DFT results

When Cu5ZnPt2O8 [Cmmm, No. 65] is calculated with r²SCAN+U, the volume of the conventional unit cell (32 atoms) is 366.7 Å³ and the volume per atom is 11.46 Å³.
When SnGe4O9 [P321, No. 150] is calculated with HSE06, the unit cell volume is 535.9 Å³ and the number of atoms in the cell is 42.
When TaWGe [P4/nmm, No. 129] is calculated with LDA, the cell volume (Z = 2) is 95.67 Å³.
When Hf3N4 [R-3m, No. 166] is calculated with HSE06, the unit cell volume (hexagonal axes, 21 atoms) is 251.7 Å³.
We ran LDA on AlPbTe [R-3m, No. 166] and found that its unit cell volume (hexagonal axes) is 554.8 Å³ and its number of atoms in the cell is 18.
When TaPd2 [Cmcm, No. 63] is calculated with SevenNet-0 (machine-learned potential), the unit cell volume (12 atoms) is 193.2 Å³.
When C8H6F4 [P-1, No. 2] is calculated with r²SCAN+D3(BJ), the cell volume V is 165.8 Å³ and the number of formula units Z is 1.
When Na3Ba2B6O12F [P6_3/m, No. 176] is calculated with r²SCAN, the volume of the conventional unit cell (48 atoms) is 591.8 Å³.
We ran Tersoff (force field) on CSi9 [Cm, No. 8] and found that its volume of the unit cell (Z = 2) is 350.0 Å³.
When BaGaP2O8 [C2/m, No. 12] is calculated with r²SCAN, the unit cell volume (24 atoms) is 324.7 Å³.
We ran r²SCAN on BaAl2S2Se2 [Cccm, No. 66] and found that its volume of the conventional unit cell is 773.2 Å³ and its number of formula units Z is 4.
When Cd4HgO5 [C2/m] is calculated with r²SCAN, the volume of the unit cell is 269.0 Å³, the number of atoms in the cell is 20 and the volume per atom is 13.45 Å³.
We ran r²SCAN+rVV10 on LiTaOCl4 [C2/c, No. 15] and found that its volume of the unit cell (28 atoms) is 580.2 Å³.
We ran r²SCAN on TiSnO3 [R3m, No. 160] and found that its unit cell volume (hexagonal axes) is 189.6 Å³ and its number of formula units Z is 3.
When HfCoGe [Pnma] is calculated with PBEsol, the unit cell volume (Z = 4) is 176.6 Å³.
We ran PBEsol+U on LaWO4 [Cmmm, No. 65] and found that its cell volume V (Z = 2) is 171.2 Å³.
When B4AlSb3As2 [Imm2, No. 44] is calculated with r²SCAN, the unit cell volume is 361.7 Å³ and the number of atoms in the cell is 20.
When Ta2Al [I4/mmm, No. 139] is calculated with rev-vdW-DF2, the cell volume V is 104.1 Å³, the number of atoms in the cell is 6 and the volume per atom is 17.36 Å³.
We ran r²SCAN+D3(BJ) on rhombohedral Bi2Se3 [R-3m] and found that its cell volume (hexagonal axes) is 435.0 Å³ and its number of atoms in the cell is 15.
When Li5SbO5 [C2/m, No. 12] is calculated with PBE, the unit cell volume is 226.1 Å³ and the number of atoms in the cell is 22.
When Ca2GeO4 [P2_1/c, No. 14] is calculated with PBE+D3(BJ), the unit cell volume is 403.6 Å³ and the number of atoms in the cell is 28.
We ran HSE06 on BaTeO3 [P2_1/m, No. 11] and found that its volume of the conventional unit cell is 188.8 Å³ and its number of formula units Z is 2.
We ran r²SCAN on MgFeGa [P4/nmm] and found that its conventional cell volume (Z = 2) is 96.00 Å³.
We ran r²SCAN on Ti3RhCo5Ir3 [P2/m, No. 10] (remark: doubtful: two programs disagree under PBEsol) and found that its conventional cell volume (12 atoms) is 150.8 Å³.